Computed values

With r²SCAN, we obtain for Li4Pd2HF (space group P-3m1, trigonal) a formation energy of -1.07 eV/atom. Calculations on TaNbC2 (space group P-4m2, tetragonal) with GGA-PBEsol yield a formation energy of -0.02 eV/atom. Calculations on K2PtAt6 (space group Fm-3m) with r2SCAN+rVV10 yield a formation energy of -0.69 eV/atom. With r2SCAN+rVV10, we obtain for Ba4AsNTe (space group I4mm, tetragonal) a formation energy of -1.35 eV/atom.